Computed values

When CsCoF₃ (C2/m) (at T = 300 K) is calculated with r2SCAN+U, the median MFP of heat-carrying phonons is 21 nm, the κ-weighted median phonon speed is 2.0 km/s and the median relaxation time of heat-carrying phonons is 8.3 ps.
We ran DFT-r2SCAN on Ba₂SrO₃ (Immm) (at T = 300 K) and found that its median MFP of heat-carrying phonons is 17 nm, its κ-weighted median phonon speed is 2.5 km/s and its median relaxation time of heat-carrying phonons is 6.3 ps.